- AgPtCl6 (No. 15): r²SCAN+rVV10 Ag 4d electron count per atom (filled states) 9.6, mean energy of the filled silver 4d states measured from the Fermi level -3.27 eV, Pt 5d electron count per atom (filled states) 8.0, mean energy of the filled platinum 5d states measured from the Fermi level -4.21 eV, Cl 3p electron count per atom (filled states) 5.3, mean energy of the filled chlorine 3p states measured from the Fermi level -2.77 eV
- ordered TiIn0.2Ga0.8 (No. 123): r2SCAN elastic tensor component C11 210 GPa, elastic tensor component C12 63.9 GPa, elastic tensor component C13 90.7 GPa, elastic tensor component C33 185 GPa, elastic tensor component C44 106 GPa, elastic tensor component C66 50.0 GPa